Rb₃Li₂VF₉ [C2/m, no. 12]
functional: r2SCAN+U
VB1–VB2 splitting in the spin channel of the VBM: 1.10 eV
separation of the valence-band edges of the two spin channels: 1.18 eV

MnCo2CuInSi [P3m1]
functional: r2SCAN meta-GGA
remark: the magnetic order is undecided
maximum on-site magnetic moment: 3.40 μB
magnetization: 0.73 T
magnitude of the spin polarisation P at the Fermi energy: 52 %
energy advantage of parallel spin alignment over the best alternative arrangement: 0.0 meV per magnetic atom

HfZr₃S₃Se₅ [P3m1, no. 156]
functional: MACE-MPA-0+D3(BJ) (machine-learned potential)
compression modulus: 38 GPa

NiGe₂ [I4/mmm, no. 139]
functional: r2SCAN meta-GGA
volume per atom: 14.8 Å³/atom

Zr₂Mo₃Cr [R3̄m, no. 166]
functional: r2SCAN meta-GGA
mean local plus induced spin moment per Cr atom: 1.32 μB

C8H4Cu3IN8 [C2/m]
functional: r2SCAN+rVV10
copper 3d occupation number per atom: 9.7
normalized first moment of the occupied Cu 3d projected density of states about the VBM: -1.41 eV
carbon 2p occupation number per atom: 2.5
normalized first moment of the occupied C 2p projected density of states about the VBM: -5.92 eV
nitrogen 2p occupation number per atom: 3.0
normalized first moment of the occupied N 2p projected density of states about the VBM: -5.82 eV

Na₃Li₂Co₃N₃ [P6̄2m, no. 189]
functional: r2SCAN meta-GGA
magnetic transition temperature from mean-field theory (MFT): 1350 K
Curie–Weiss temperature: -711 K
bandwidth of spin-wave excitations: 524 meV
maximum magnon velocity v_max: 220 km s⁻¹
velocity of the slowest spin waves: 49 km s⁻¹

MgAu₇Al₂ [I4/mmm, no. 139]
functional: r2SCAN meta-GGA
remark: metallic, and in good metals electrons carry most of the heat
bulk-to-shear modulus ratio: 4.33
longitudinal sound velocity vL: 3.43 km s⁻¹
transverse speed of sound: 1.44 km s⁻¹
average acoustic velocity: 1.63 km s⁻¹
characteristic Debye temperature Θ: 185 K
minimum phonon thermal conductivity: 0.51 W/(m K)